First-principles data

Crystal  Space group  Theory  Result
NaHF2  Pnnm  PET-MAD-S 1.6+D3(BJ) (machine-learned potential)  volume of the conventional unit cell 85.84 Å³; number of formula units Z 2; volume per atom 10.73 Å³
LaNb2Ru3  P4/mmm  r2SCAN  volume of the conventional unit cell (6 atoms) 107.9 Å³; volume per atom 17.99 Å³